{"compound": "BaSc2P4O14", "space_group": "P-1", "system": "T/K = 600", "method": "r2SCAN", "median free path (heat carriers) [nm]": 2.8, "median speed (heat carriers) [km/s]": 2.5, "median lifetime (heat carriers) [ps]": 1.3}
{"compound": "Ga4Nb2Sc", "space_group": "I4/mmm", "method": "r2SCAN", "plasma frequency [eV]": 3.53, "rms Fermi velocity [×10⁵ m/s]": 4.99, "resistivity times mean free path [×10⁻¹⁶ Ω m²]": 20.4, "lowest plasma frequency [eV]": 3.45, "highest plasma frequency [eV]": 3.69, "resistivity times mean free path along best axis [×10⁻¹⁶ Ω m²]": 20.4}
{"compound": "Rb2Y2TiSe6", "space_group": "C2/m", "method": "r2SCAN+rVV10", "electron mass (along b) [m_e]": 1.5, "electron mass (at 2° from a) [m_e]": 1.7, "electron mass (at 2° from the normal to the ab plane) [m_e]": 9.4}
{"compound": "Ca2Al2SiO7 (C2AS)", "space_group": "P21", "system": "(10-1) facet, O-terminated, with AlO beneath", "method": "r2SCAN", "filled surface states above valence top [eV]": 0.88, "tensile surface stress averaged over directions [N/m]": 0.3}
{"compound": "Pt2YCa2", "space_group": "P4/mbm", "method": "r2SCAN", "bulk modulus [GPa]": 70}
{"compound": "Zr4SiN2", "space_group": "Cmcm", "method": "r2SCAN", "rms displacement along one axis at 0 K (Zr) [Å]": 0.034, "rms displacement along one axis at 0 K (Si) [Å]": 0.047, "rms displacement along one axis at 0 K (N) [Å]": 0.054}
{"compound": "CdAu2Ca5", "space_group": "I4/mcm", "method": "r2SCAN", "shear modulus [GPa]": 16.1, "Young's modulus [GPa]": 41.9, "Poisson ratio": 0.30, "density [g/cm³]": 5.00, "hydrostatic bulk modulus [GPa]": 34.8, "universal anisotropy index": 0.31}
{"compound": "CoNi2Sb", "space_group": "P4/mmm", "method": "r2SCAN", "site moments (Ni) [μB]": 0.42, "site moments (Co) [μB]": 1.34}
{"compound": "monolayer MoTe2 on NiTe2", "method": "r2SCAN+rVV10", "unrelaxed work of separation [J/m²]": 0.306, "spacing [Å]": 3.64, "work function of the contact [eV]": 4.66, "change of vacuum level on adding the sheet [eV]": -0.231}
{"compound": "film of YMg (110) on InGaZnO4 (11-20)", "method": "r2SCAN+rVV10 with HSE06 band edges", "remark": "this method failed a lab check: a barrier's change between two metals on one substrate", "electron barrier [eV]": -0.274, "hole barrier [eV]": 3.26}
{"compound": "bcc iron", "method": "EAM (force field)", "longitudinal speed of sound in a polycrystal [km/s]": 5.892, "transverse speed of sound in a polycrystal [km/s]": 3.194, "elastic Debye temperature [K]": 466.5, "lab value": "longitudinal speed of sound 5.96 km/s (bulk (plate) velocity), transverse speed of sound 3.2 km/s (isotropic average), Debye temperature 470 K (α (bcc), ferromagnetic)"}
{"compound": "In2S3 (indium(III) sulfide)", "space_group": "Imm2", "method": "r2SCAN+rVV10", "density [g/cm³]": 4.18, "cohesive energy [eV/atom]": 3.61, "lab value": "In2S3 (I41/amd): density 4.63 g/cm³, cohesive energy 3.45 eV per atom (heats of formation)"}
{"compound": "NpPb2AgO8", "space_group": "C2/m", "method": "r2SCAN", "magnetic moment [μB per atom]": 0.0}
{"compound": "Sc6O", "space_group": "Pnma", "method": "r2SCAN", "electrons outside the atoms per formula unit": 0.21}
{"compound": "IrIn6", "space_group": "P4/mmm", "system": "at 1 GPa", "method": "r2SCAN", "lowest optical phonon at the zone centre (negative if imaginary) [cm⁻¹]": 19.24}
{"compound": "MnNb3", "space_group": "Cmcm", "method": "r2SCAN", "field gradient Vzz (Mn) [×10²¹ V/m²]": -0.67, "field gradient's asymmetry (Mn)": 0.62, "quadrupole coupling size (Mn) [MHz]": 5.35, "highest NQR line (Mn) [MHz]": 1.51}
{"compound": "Ba3Mn2PtO9", "space_group": "R-3m", "system": "(10-11) surface, ending in Ba over O, from the bulk band edges", "method": "HSE06", "surface electron affinity [eV]": 2.6}
{"compound": "V5MnO12", "space_group": "C2", "method": "r2SCAN+U shifted to the HSE06 gap", "refractive index at 589 nm (at 15° from a)": 1.60, "refractive index at 589 nm (along b)": 1.80, "refractive index at 589 nm (at 35° from c)": 1.98}
{"compound": "BiCd4O10B3", "space_group": "Cm", "method": "r2SCAN shifted to the HSE06 gap + SOC", "onset of direct absorption at 1 per μm [eV]": 3.91, "calculated onset above band gap [eV]": 0.46, "onset of direct absorption at 10 per μm [eV]": 4.04, "direct absorption at 589 nm [per μm]": 0.00, "efficiency of an ideal solar cell 0.5 μm thick by direct absorption [%]": 0.1}
{"compound": "MnTiO3 (01-12)/AlAs (110) interface", "method": "r2SCAN+rVV10 with HSE06 band edges", "valence offset (film less substrate) [eV]": -2.28, "conduction offset (film less substrate) [eV]": -0.907}
{"compound": "Ba3Mo2O8", "space_group": "C2", "method": "r2SCAN+U", "elastic constant (C11) [GPa]": 75.5, "elastic constant (C12) [GPa]": 37.6, "elastic constant (C13) [GPa]": 36.0, "elastic constant (C22) [GPa]": 90.2, "elastic constant (C23) [GPa]": 46.2, "elastic constant (C33) [GPa]": 131}
{"compound": "LiBa2Si3", "space_group": "Fddd", "system": "electrons", "method": "HSE06 + SOC", "Seebeck coefficient at 600 K (doping 1e+18 per cm³) [μV/K]": -116, "Seebeck coefficient at 600 K (doping 1e+19 per cm³) [μV/K]": -251, "Seebeck coefficient at 600 K (doping 1e+20 per cm³) [μV/K]": -273, "Seebeck coefficient at 600 K (doping 1e+21 per cm³) [μV/K]": -109}
{"compound": "CoFeAcB2", "space_group": "I-4m2", "method": "r2SCAN", "states at the Fermi level per eV per atom of its element (Ac 6d)": 0.38, "states at the Fermi level per eV per atom of its element (Ac 5f)": 0.053, "states at the Fermi level per eV per atom of its element (Fe 3d)": 0.75, "states at the Fermi level per eV per atom of its element (Co 3d)": 0.46, "states at the Fermi level per eV per atom of its element (B 2p)": 0.11}
{"compound": "galena (lead(II) sulfide)", "space_group": "Fm-3m", "system": "gadolinium-on-lead substitution", "method": "HSE06", "remark": "further charges may be stable; 4f levels left out", "transition level above valence band (+1/0) [eV]": 0.81, "transition level below conduction band (+1/0) [eV]": 0.00}